DFT results

Task: estimate the vdW-DF-cx result for Pd₄Co₃Sn₂ (C2/m) (remark: another spin order may be lower).
Answer: magnetic moment 4.80 μB per formula unit

Task: estimate the r2SCAN meta-GGA result for Zr5BeSb3 (P63/mcm).
Answer: net moment per formula unit 0.00 μB

Q: What does DFT (PBEsol) give for TiMnSb (Pnma)?
A: The magnetic moment is 2.02 μB per formula unit.

Q: What does HSE06 hybrid DFT give for La2FeTe (R-3m)?
A: The net moment is 0.46 μB per formula unit.

Q: What does r2SCAN meta-GGA give for Sr₁₆Sc₃₁InO₆₄ (Cm)?
A: The total magnetic moment is 0.00 μB per formula unit.

Task: estimate the r2SCAN+rVV10 result for NiZr₄N₅ (I4/m) (remark: another spin order may be lower).
Answer: net magnetic moment 1.65 μB per formula unit

Task: estimate the r2SCAN meta-GGA result for PtIrCo (P3m1) (remark: not the ground state).
Answer: total magnetic moment per formula unit 2.72 μB

Q: What does r2SCAN+rVV10 give for MoO₃ (molybdenum(VI) oxide) (Amm2)?
A: The total magnetic moment is 0.00 μB per formula unit.

Q: What does revTPSS give for CeCo₃B₂ (P6/mmm)?
A: The magnetic moment is 0.00 μB/formula unit.

Q: What does r2SCAN meta-GGA give for CrWO₄ (C2/m)?
A: The magnetic moment per formula unit is 0.00 μB.

Task: estimate the DFT (PBE) result for LaGa₂ (P6/mmm).
Answer: net magnetic moment 0.00 μB/formula unit

Task: estimate the MS1 result for OsPd₈ (I4/mmm) (remark: another spin order may be lower).
Answer: total spin moment 1.82 μB per formula unit

Task: estimate the PW91 result for Cu6MnO8 (R-3m) (remark: another spin order may be lower).
Answer: net moment per formula unit 2.81 μB

Task: estimate the r2SCAN+rVV10 result for PtIn6Ge2O9 (Fm-3m).
Answer: net moment per formula unit 0.00 μB

Task: estimate the DFT (PBE) result for CsCl-type NiMn.
Answer: magnetic moment 4.42 μB/formula unit

Task: estimate the DFT (PBE) result for B2 HfCo (remark: not the ground state; doubtful).
Answer: total spin moment 0.61 μB/formula unit

Q: What does r2SCAN meta-GGA give for CdGaSbS (I2₁2₁2₁)?
A: The total magnetic moment per formula unit is 0.00 μB.

Task: estimate the r2SCAN meta-GGA result for CaZrP₂ (R-3m).
Answer: magnetic moment 0.00 μB per formula unit

Task: estimate the DFT-LDA result for WVS₂Se₂ (P-3m1) (remark: another spin order may be lower).
Answer: net moment per formula unit 0.57 μB

Task: estimate the rev-vdW-DF2 result for SnReSe4 (P2/m) (remark: another spin order may be lower).
Answer: magnetic moment 0.82 μB per formula unit

Q: What does r2SCAN+U give for Cu₅MnSc₆O₁₃ (P-6m2) (remark: the magnetic order is undecided)?
A: The magnetic moment is 0.00 μB per formula unit.

Task: estimate the r2SCAN meta-GGA result for PdSe (palladium(II) selenide) (R-3m).
Answer: net moment 0.00 μB/formula unit

Q: What does r2SCAN meta-GGA give for Ag3AsS4 (P-43m)?
A: The net magnetic moment is 0.00 μB per formula unit.

Task: estimate the r2SCAN meta-GGA result for KNaO (P6₃/mmc).
Answer: magnetic moment 0.00 μB/formula unit

Task: estimate the r2SCAN meta-GGA result for Ni2InSe2S (Cc).
Answer: magnetic moment 0.00 μB per formula unit

Task: estimate the WC result for RuRh₂Co (P4/mmm).
Answer: net moment per formula unit 1.86 μB

Q: What does PBE0 give for Ra₆LuAc(BO₃)₆ (R-3)?
A: The total spin moment per formula unit is 0.00 μB.

Task: estimate the HSE06 hybrid DFT result for CrTiF₆ (R-3) (remark: other calculations of this phase find no net moment).
Answer: total spin moment per formula unit 4.0 μB

Task: estimate the r2SCAN meta-GGA result for BaSrLaSc₂AlO₈ (Pc).
Answer: magnetic moment 0.00 μB/formula unit

Task: estimate the r2SCAN meta-GGA result for Rb₂Ni₃TiF₁₂ (R-3m) (remark: another spin order may be lower).
Answer: magnetic moment 2.00 μB per formula unit

Task: estimate the HSE06 hybrid DFT result for TaCoNiGa (P-42m) (remark: another spin order may be lower).
Answer: magnetic moment per formula unit 1.77 μB

Task: estimate the r2SCAN+rVV10 result for Mg₂SnPBr₃ (P2₁/m).
Answer: net magnetic moment 0.00 μB per formula unit